Calculated properties

compound & space group & theory & result & measured \\
\hline
Th7Os3 & P63mc, #186 & r2SCAN & theoretical density 13.22 g/cm³; decomposition energy (negative if stable) -51 meV atom⁻¹; E_coh per atom 6.94 eV atom⁻¹; N(EF) 0.92 per eV per atom & - \\
NaSiH2 & P-3m1, #164 & r2SCAN & theoretical density 1.19 g/cm³; decomposition energy (negative if stable) 71 meV atom⁻¹; E_coh per atom 2.68 eV atom⁻¹ & - \\
TmPdSb & F-43m & PBE & theoretical density 9.41 g/cm³; decomposition energy (negative if stable) -166 meV atom⁻¹ & - \\
NaMnWBr6 & P312 & r²SCAN+U & theoretical density 4.69 g/cm³; decomposition energy (negative if stable) 4 meV atom⁻¹ & - \\
LaScBr3Cl3 & R3, #146 & PBE & theoretical density 2.85 g/cm³; decomposition energy (negative if stable) 25 meV atom⁻¹; E_coh per atom 4.18 eV atom⁻¹ & - \\
orthorhombic PbCl2 & - & r2SCAN & theoretical density 5.76 g/cm³; decomposition energy (negative if stable) -733 meV atom⁻¹; E_coh per atom 3.20 eV atom⁻¹ & density 5.84 g/cm³ (cotunnite), cohesive energy 191 kcal/mol, or 2.761 eV per atom (298 K) \\
V-phase Sc2AlSi2 & - & r2SCAN & theoretical density 3.32 g/cm³; decomposition energy (negative if stable) -25 meV atom⁻¹; E_coh per atom 4.94 eV atom⁻¹; N(EF) 0.31 per eV per atom & - \\
NbW2MoS8 & Pmm2, #25 & vdW-DF3-opt2 & theoretical density 6.22 g/cm³; decomposition energy (negative if stable) 6 meV atom⁻¹; N(EF) 0.24 per eV per atom & - \\
SrCd(CO3)2 & R-3, #148 & r2SCAN & theoretical density 4.13 g/cm³; decomposition energy (negative if stable) 26 meV atom⁻¹; E_coh per atom 5.47 eV atom⁻¹ & - \\
B20 MnSi & - & PBE & theoretical density 5.98 g/cm³; decomposition energy (negative if stable) -73 meV atom⁻¹; E_coh per atom 4.68 eV atom⁻¹; N(EF) 0.55 per eV per atom & density 5.9 g/cm³ (given as specific gravity) \\
NaPbP & P63/mmc, #194 & r2SCAN & theoretical density 6.19 g/cm³; decomposition energy (negative if stable) 244 meV atom⁻¹; E_coh per atom 2.53 eV atom⁻¹; N(EF) 0.09 per eV per atom & - \\
InTiNbN4 & Ima2, #46 & r2SCAN & theoretical density 5.98 g/cm³; E_coh per atom 5.64 eV atom⁻¹ & - \\
KP3S2 & P21/m, #11 & r2SCAN & theoretical density 2.10 g/cm³; decomposition energy (negative if stable) 226 meV atom⁻¹; E_coh per atom 3.19 eV atom⁻¹ & - \\
CsRb2Au3As2 & R-3m, #166 & r²SCAN+rVV10 & theoretical density 7.26 g/cm³; decomposition energy (negative if stable) -15 meV atom⁻¹; E_coh per atom 3.08 eV atom⁻¹ & - \\
Ho(IO3)3 & P21/c, #14 & r²SCAN+D4 & theoretical density 5.16 g/cm³ & Ho(IO3)3 (phase not stated): density 5.92 g/cm³ (calculated X-ray density) \\
Sr3Ca & Pm-3m, #221 & PBEsol & theoretical density 2.57 g/cm³; N(EF) 1.32 per eV per atom & - \\